DFT results

Within r²SCAN, 10H-ZnS (P63mc) (+2.25% shear strain between [11-20] and [1-100]) is found to have an average nearest-neighbor distance of 2.329 Å, a shortest bond length from S to its first coordination sphere of 2.327 Å and a longest S–X distance (X = first-shell neighbor) of 2.338 Å.
Within r²SCAN, LaIrGe (lanthanum iridium germanide) (#109) is found to have a length of lattice vector a of 4.382 Å, a unit cell dimension c of 14.20 Å, a ρ of 9.837 g/cm^3 and an average nearest-neighbor distance of 2.668 Å.
Within r2SCAN+rVV10, 1T-SiTe2 (P-3m1) (at 300 K) is found to have a median mean free path of heat carriers of 29 nm, a median group velocity of heat-carrying phonons of 2.0 km/s and a thermal-conductivity-weighted median phonon lifetime of 13 ps.
Within GGA-PBEsol, TaSbO$_{5}$ (#85) is found to have a hole effective mass (harmonic mean over directions) of 2.533 m_0, a Hill shear modulus of 43.57 GPa, an E$_{Hill}$ of 105.8 GPa, a c$_{11}$ of 96.89 GPa, a c$_{12}$ of 15.92 GPa and a c$_{13}$ of 43.72 GPa.
Within r2SCAN+rVV10 shifted to the HSE06 gap, Sr$_{4}$P$_{2}$O (#64) is found to have a long-wavelength refractive index of 2.50, an electronic dielectric constant of 6.24, a refractive index at 589 nm of 2.93, a long-wavelength birefringence of 0.100, a birefringence at a wavelength of 589 nm of 0.382 and a photon energy hν at the 1 per micron onset of direct absorption of 2.08 eV.
Within r2SCAN+rVV10, Li$_{2}$TlVSe$_{4}$ (lithium thallium vanadium selenide) (#121) is found to have a heat of formation of -0.90 eV per atom.
Li$_{3}$Mg$_{2}$UO$_{6}$ (lithium magnesium uranium oxide) (#12) was studied in r2SCAN+U, where its magnetisation μ$_{0M}$ equals 0.094 T.
Ba$_{2}$TiIrO$_{6}$ (barium titanium iridium oxide) (#225) was studied in r²SCAN, where its magnon band width equals 253 meV.
Within r²SCAN, NaFeIO$_{6}$ (#149) is found to have a cohesive energy per atom of 3.65 eV per atom, a ρ of 4.45 g/cm^3 and a formation energy E$_{f}$ calculated with spin–orbit coupling (SOC) of -0.969 eV per atom.
A freestanding sheet of ordered Hf$_{0.25}$Zr$_{0.25}$Ti$_{0.5}$S$_{2}$ (#12) (1 layer) was studied in HSE06+D3, where its calculated smallest direct gap equals 1.283 eV.
BaTi2Se5 (P21/m) was studied in r²SCAN, where its average volume per atom equals 25.6 Å^3/atom.
The neutral point defect V_Ga in yttrium manganese gallium carbide YMn2Ga2C (P4/mmm) (24-atom cell, chemical potentials of the pure elements) was studied in PET-OMat-S (machine-learned potential), where its E$_{f}$ equals 1.56 eV.